First-principles data

Calculations on Cs2Cd2Te2Se (space group C2/m) with r2SCAN+rVV10 yield a tellurium electric field gradient (Vzz) of -14.5 ×10²¹ V/m², an electric field gradient asymmetry η at the tellurium nucleus of 0.72, a selenium electric field gradient (Vzz) of 30.1 ×10²¹ V/m² and an electric field gradient asymmetry η at the selenium nucleus of 0.12.